First-principles data

Formula, Space group, System, Functional, Remark, Result
Hf3NbPd8, Immm, -, DFT (PBEsol), without LO-TO splitting, highest Γ-point phonon frequency 201 1/cm
Mg3Cd3Se4Te2, P3m1, -, HSE06 hybrid DFT, -, calculated Eg (direct) 1.418 eV; hole conductivity effective mass (directional harmonic mean) 0.370 m0
wolframite-type ScTaO4, P2/c, "Sc and Ta on each other's sites, charge: 0", r2SCAN meta-GGA, -, antisite pair formation energy (nearby sites) 0.96 eV
Ba6AgIn2N, P21/c, -, r2SCAN meta-GGA, -, principal component of the electric field gradient at the nitrogen site -0.56 ×10²¹ V/m²; electric field gradient asymmetry η at the nitrogen nucleus 0.32; magnitude of CQ(N) 0.279 MHz; N NQR frequency ν_NQR (highest line) 0.231 MHz
AgAu, Pmma, -, r2SCAN meta-GGA, -, bulk elastic modulus 127 GPa
CsCl-type OsSi, -, -, r2SCAN meta-GGA, -, C11 631 GPa; C12 164 GPa; C44 107 GPa
Cd2Si2Bi3Sb, C2, -, r2SCAN meta-GGA, -, minimum optical phonon frequency ω_min at the Γ point (imaginary modes negative) 22.53 1/cm
Co3PdN, Pm-3m, -, r2SCAN meta-GGA, -, imaginary dielectric function ε2 (interband only) at 3 eV 13; imaginary dielectric function ε2 (interband only) at 5 eV 9.0
RbHPo, Amm2, -, r2SCAN+rVV10, -, heat of formation -0.59 eV atom⁻¹
Pt7InB2, C222, -, r2SCAN meta-GGA, -, Bader volume averaged over Pt sites 17.1 Å3; Bader volume averaged over In sites 13.0 Å3; Bader volume averaged over B sites 5.7 Å3
BaNiSi, P213, -, r2SCAN meta-GGA, -, nearest-neighbour Ni–Si distance 2.31 Å; nearest-neighbour Ba–Ni distance 2.87 Å
Y5Fe2Te2, Cmcm, -, r2SCAN meta-GGA, -, net magnetization 0.00 Bohr magnetons per atom